DFT results

Formula; Space group; Functional; Result
HgCdCl4; C2/m; r2SCAN+rVV10; "distance between the nearest cadmium and chlorine atoms 2.64 Å; distance between the nearest mercury and chlorine atoms 2.68 Å"
ZrRhPd₂; P4/mmm; r²SCAN; "nearest-neighbour Pd–Pd distance 2.78 Å; distance between the nearest zirconium and rhodium atoms 2.78 Å"
SnMo₅O₈; P2₁/c; r2SCAN+U; "distance between the nearest molybdenum and oxygen atoms 1.99 Å; distance between the nearest tin and oxygen atoms 2.19 Å"
Hf₂ZrNiCu₂Ga₃; Amm2; r²SCAN; "distance between the nearest copper and gallium atoms 2.47 Å; distance between the nearest nickel and gallium atoms 2.50 Å; distance between the nearest hafnium and nickel atoms 2.65 Å; distance between the nearest zirconium and nickel atoms 2.68 Å"
BaAuGe2; Cmcm; r²SCAN; "nearest-neighbour Ge–Ge distance 2.52 Å; distance between the nearest gold and germanium atoms 2.59 Å; distance between the nearest barium and germanium atoms 3.38 Å"
Hf₂NbCo; P4/mmm; r²SCAN; "distance between the nearest hafnium and cobalt atoms 2.74 Å; distance between the nearest hafnium and niobium atoms 3.01 Å"
HgAlSe₂; I4/mcm; r2SCAN+rVV10; "distance between the nearest aluminum and selenium atoms 2.40 Å; distance between the nearest mercury and selenium atoms 3.01 Å"
La4BiSbSe2; P2/m; r2SCAN+rVV10; "distance between the nearest lanthanum and selenium atoms 3.10 Å; distance between the nearest lanthanum and antimony atoms 3.21 Å; distance between the nearest lanthanum and bismuth atoms 3.23 Å"
Sc₁₀RuZn₃; P6₃/mmc; r²SCAN; "distance between the nearest scandium and ruthenium atoms 2.56 Å; distance between the nearest scandium and zinc atoms 2.80 Å"
yttrium scandium gallium garnet (YSGG); -; r²SCAN; "distance between the nearest gallium and oxygen atoms 1.85 Å; distance between the nearest scandium and oxygen atoms 2.09 Å; distance between the nearest yttrium and oxygen atoms 2.37 Å"
Ba₃InGe; C2/m; r²SCAN; "nearest-neighbour Ge–Ge distance 2.57 Å; distance between the nearest barium and germanium atoms 3.27 Å; distance between the nearest barium and indium atoms 3.37 Å"
YNbON2; Pmc21; r²SCAN; "distance between the nearest niobium and nitrogen atoms 1.89 Å; distance between the nearest niobium and oxygen atoms 2.06 Å; distance between the nearest yttrium and nitrogen atoms 2.31 Å"
Ca₂Ir₂InGa₃; Cm; r²SCAN; "distance between the nearest iridium and gallium atoms 2.54 Å; distance between the nearest iridium and indium atoms 2.72 Å; distance between the nearest calcium and iridium atoms 2.88 Å"
Ho2Co7B3; P6/mmm; r²SCAN; "distance between the nearest cobalt and boron atoms 2.04 Å; nearest-neighbour Co–Co distance 2.41 Å; distance between the nearest holmium and cobalt atoms 2.86 Å"
BiCrNbO6; Cmm2; r2SCAN+U; "distance between the nearest niobium and oxygen atoms 1.89 Å; distance between the nearest chromium and oxygen atoms 1.97 Å; distance between the nearest bismuth and oxygen atoms 2.12 Å"
CrNi₁₄As; P4/mmm; r²SCAN; "nearest-neighbour Ni–Ni distance 2.46 Å; distance between the nearest chromium and nickel atoms 2.49 Å; distance between the nearest nickel and arsenic atoms 2.49 Å"
Mn₂GeSe₄ olivine; -; r²SCAN; "distance between the nearest germanium and selenium atoms 2.34 Å; distance between the nearest manganese and selenium atoms 2.64 Å"
CuInS₂ (copper indium sulfide); Pna2₁; r²SCAN; "distance between the nearest copper and sulfur atoms 2.30 Å; distance between the nearest indium and sulfur atoms 2.48 Å"
ScCuAg; I4mm; r²SCAN; "distance between the nearest copper and silver atoms 2.78 Å; distance between the nearest scandium and copper atoms 2.78 Å"
C₂H₆N₄O; P2₁/c; r2SCAN+rVV10; "distance between the nearest hydrogen and nitrogen atoms 1.01 Å; distance between the nearest carbon and nitrogen atoms 1.18 Å; distance between the nearest carbon and oxygen atoms 1.26 Å"
PbTeS₃; Pnma; r2SCAN+rVV10; "distance between the nearest tellurium and sulfur atoms 2.45 Å; distance between the nearest lead and sulfur atoms 2.87 Å"
Sr2Pd4PtBi3; P-4m2; r²SCAN; "distance between the nearest palladium and bismuth atoms 2.67 Å; distance between the nearest palladium and platinum atoms 2.74 Å; distance between the nearest strontium and palladium atoms 3.46 Å"
Cs₃Np₂OCl₁₀; I4/mmm; r2SCAN+rVV10; "distance between the nearest neptunium and oxygen atoms 2.04 Å; distance between the nearest neptunium and chlorine atoms 2.58 Å; distance between the nearest cesium and chlorine atoms 3.51 Å"
Ti3Sn7O20; Cmmm; r²SCAN; "distance between the nearest titanium and oxygen atoms 1.97 Å; distance between the nearest tin and oxygen atoms 2.04 Å"
ScZrBi; I4/mmm; r²SCAN; "nearest-neighbour Zr–Zr distance 3.00 Å; distance between the nearest scandium and bismuth atoms 3.01 Å"
Ni₄Al₃Si; R3; r²SCAN; "distance between the nearest nickel and silicon atoms 2.28 Å; distance between the nearest nickel and aluminum atoms 2.40 Å"
La₂CS; R3̄m; r²SCAN; "distance between the nearest lanthanum and carbon atoms 2.74 Å; distance between the nearest lanthanum and sulfur atoms 3.02 Å"
Zn2GaAl3; P63/mmc; r²SCAN; "distance between the nearest zinc and aluminum atoms 2.75 Å; nearest-neighbour Ga–Ga distance 2.83 Å"
EuCuOTe; P4/nmm; r²SCAN; "distance between the nearest europium and oxygen atoms 2.31 Å; distance between the nearest copper and tellurium atoms 2.62 Å"
BaMgAuSn₂; I4̄m2; r²SCAN; "distance between the nearest gold and tin atoms 2.86 Å; distance between the nearest magnesium and tin atoms 2.86 Å; distance between the nearest barium and tin atoms 3.67 Å"
BaNiCuAs₂; I4̄m2; r²SCAN; "distance between the nearest copper and arsenic atoms 2.39 Å; distance between the nearest nickel and arsenic atoms 2.39 Å; distance between the nearest barium and arsenic atoms 3.43 Å"
Na₂Cr₂TiTe₆; C2/m; r2SCAN+rVV10; "distance between the nearest chromium and tellurium atoms 2.75 Å; distance between the nearest titanium and tellurium atoms 2.78 Å; distance between the nearest sodium and tellurium atoms 3.17 Å"